ZrNbSnS6 in P-31c
functional: rev-vdW-DF2
cell volume: 396.5 Å³
number of formula units Z: 2